DFT results

(100) tetragonal Zn2VO(PO4)2 surface (No. 108), terminated by half a layer of VO, with O beneath by r²SCAN+U => occupied surface-state energy relative to the VBM 0.32 eV, mean in-plane tensile surface stress 1.3 N/m
(01-1) triclinic SrRuF6 surface (No. 2), F-terminated, with F, F and SrRu beneath by DFT-r2SCAN => occupied surface-state energy relative to the VBM 0.22 eV, mean in-plane tensile surface stress 0.8 N/m
(110) ABW-type LiZnPO4·H2O surface, terminated by half a layer of Li2H4, with O beneath by DFT-r2SCAN => occupied surface-state energy relative to the VBM 0.35 eV, mean in-plane tensile surface stress 0.0 N/m
orthorhombic CaSe2O5 (calcium diselenite) (No. 61), (011) slab, terminated by half a layer of O, with half a layer of O and Se beneath by DFT-r2SCAN => occupied surface-state energy relative to the VBM 0.43 eV, energy of the lowest unoccupied surface state below the CBM 0.41 eV, mean in-plane tensile surface stress 0.2 N/m
rhombohedral CrBO3 (chromium borate) (No. 167), (01-18) slab, O-terminated, with CrBO beneath by r²SCAN+U => occupied surface-state energy relative to the VBM 0.36 eV, energy of the lowest unoccupied surface state below the CBM 0.80 eV, mean in-plane tensile surface stress 0.1 N/m
cubic potassium hexabromoplatinate(IV), (110) slab, terminated by 2 Br, with K2PtBr2 beneath by r²SCAN+rVV10 => occupied surface-state energy relative to the VBM 0.12 eV, mean in-plane tensile surface stress 0.0 N/m
(310) orthorhombic MgCd2O3 surface (No. 36), O-terminated, with MgCd2O2 beneath by DFT-r2SCAN => occupied surface-state energy relative to the VBM 0.31 eV, mean in-plane tensile surface stress -1.2 N/m
(110) chalcopyrite beryllium silicon nitride surface, BeSiN2-terminated, with BeSiN2 beneath by DFT-r2SCAN => occupied surface-state energy relative to the VBM 0.76 eV, energy of the lowest unoccupied surface state below the CBM 0.24 eV, mean in-plane tensile surface stress -0.7 N/m